* monoclinic Sn4Sc4Li [P2_1/c, No. 14]: DFT-PBE calculated VBM–CBM gap 0.00 eV
* cubic PtK2 [Fm-3m, No. 225]: HSE06@PBE calculated VBM–CBM gap 2.59 eV
* orthorhombic TiCuKTe3 [Cmcm, No. 63]: r2SCAN+rVV10 calculated VBM–CBM gap 0.00 eV
* cubic perovskite cesium tin iodide: DFT-HSE06 calculated VBM–CBM gap 0.76 eV
* cubic InNi4Tm [F-43m, No. 216]: DFT-r2SCAN (remark: 4f levels left out) calculated VBM–CBM gap 0.00 eV
* orthorhombic NiTaB [Cmcm, No. 63]: DFT-HSE06 calculated VBM–CBM gap 0.00 eV
* trigonal InB2N2P [P3m1, No. 156]: HSE03 calculated VBM–CBM gap 1.05 eV
* wurtzite aluminum nitride, +2% biaxial (0001) strain at constant perpendicular cell length: HSE06@PBE calculated VBM–CBM gap 5.06 eV [experiment: unstrained AlN (2H, P63mc): band gap = 6.2 eV (direct)]
* trigonal SnInGeTe [P-3m1, No. 164]: DFT-r2SCAN calculated VBM–CBM gap 0.14 eV
* hexagonal ZnKSb [P6_3/mmc, No. 194]: G0W0 with spin-orbit coupling calculated VBM–CBM gap 1.30 eV
* CuAu-ordered AlGaAs2, ε_biax = +1.2% in the (110) plane: DFT-r2SCAN calculated VBM–CBM gap 1.33 eV
* tetragonal MnSr2Li2O4F3 [P-42_1m, No. 113]: r2SCAN+U calculated VBM–CBM gap 2.41 eV